1. hexagonal ZrAuZn (space group P6<sub>3</sub>/mmc): r²SCAN states at the Fermi level per eV per atom of its element (Zr 4d) 0.86, states at the Fermi level per eV per atom of its element (Au 5d) 0.078, states at the Fermi level per eV per atom of its element (Zn 3d) 0.010
2. tetragonal ZrPd<sub>9</sub>Au<sub>2</sub> (space group P4/mmm): r²SCAN states at the Fermi level per eV per atom of its element (Zr 4d) 0.28, states at the Fermi level per eV per atom of its element (Pd 4d) 0.80, states at the Fermi level per eV per atom of its element (Au 5d) 0.15
3. Ge4 Pr1 Rh6 (space group P-6m2, hexagonal): r²SCAN states at the Fermi level per eV per atom of its element (Pr 5d) 0.34, states at the Fermi level per eV per atom of its element (Rh 4d) 0.43, states at the Fermi level per eV per atom of its element (Ge 4s) 0.046, states at the Fermi level per eV per atom of its element (Ge 4p) 0.14
4. monoclinic La<sub>8</sub>Zn<sub>2</sub>Si (space group C2/m): r²SCAN states at the Fermi level per eV per atom of its element (La 5d) 0.99, states at the Fermi level per eV per atom of its element (La 4f) 0.12, states at the Fermi level per eV per atom of its element (Zn 3d) 0.016, states at the Fermi level per eV per atom of its element (Si 3p) 0.26
5. Co2Ir (space group C2/m): r²SCAN states at the Fermi level per eV per atom of its element (Co 3d) 0.66, states at the Fermi level per eV per atom of its element (Ir 5d) 0.47
6. tetragonal LaCo<sub>2</sub>Al<sub>9</sub> (space group I4<sub>1</sub>/amd): r²SCAN states at the Fermi level per eV per atom of its element (La 5d) 0.69, states at the Fermi level per eV per atom of its element (La 4f) 0.18, states at the Fermi level per eV per atom of its element (Co 3d) 0.70, states at the Fermi level per eV per atom of its element (Al 3p) 0.24
7. B2 Co3 Sm1 (space group P6/mmm, hexagonal): r²SCAN states at the Fermi level per eV per atom of its element (Sm 5d) 0.22, states at the Fermi level per eV per atom of its element (Co 3d) 0.40, states at the Fermi level per eV per atom of its element (B 2p) 0.21
8. Sc4Mg3Ga (space group P4/mmm): r²SCAN states at the Fermi level per eV per atom of its element (Sc 3d) 1.07, states at the Fermi level per eV per atom of its element (Ga 4s) 0.014, states at the Fermi level per eV per atom of its element (Ga 4p) 0.24
9. tetragonal MgCu<sub>2</sub>As<sub>2</sub> (space group I4/mmm): r²SCAN states at the Fermi level per eV per atom of its element (Cu 3d) 0.15, states at the Fermi level per eV per atom of its element (As 4s) 0.040, states at the Fermi level per eV per atom of its element (As 4p) 0.54
10. tetragonal TiNiAl<sub>5</sub> (space group P4/mmm): r²SCAN states at the Fermi level per eV per atom of its element (Ti 3d) 1.15, states at the Fermi level per eV per atom of its element (Ni 3d) 0.30, states at the Fermi level per eV per atom of its element (Al 3p) 0.20
11. orthorhombic BaPd<sub>5</sub>Sn<sub>3</sub> (space group Cmcm): r²SCAN states at the Fermi level per eV per atom of its element (Ba 5d) 0.43, states at the Fermi level per eV per atom of its element (Pd 4d) 0.22, states at the Fermi level per eV per atom of its element (Sn 5s) 0.060, states at the Fermi level per eV per atom of its element (Sn 5p) 0.51
12. La2Pd6GeB (space group R-3m): r²SCAN states at the Fermi level per eV per atom of its element (La 5d) 0.78, states at the Fermi level per eV per atom of its element (La 4f) 0.088, states at the Fermi level per eV per atom of its element (Pd 4d) 0.39, states at the Fermi level per eV per atom of its element (Ge 4s) 0.020, states at the Fermi level per eV per atom of its element (Ge 4p) 1.38, states at the Fermi level per eV per atom of its element (B 2p) 0.41